Simulation summary

AlSbBr6 [C2/m] / r2SCAN+D4 / net magnetic moment per formula unit 0.00 μB
Cu₅NaS₃ [P6₃22] / r2SCAN+rVV10 / magnetic moment 0.00 μB per formula unit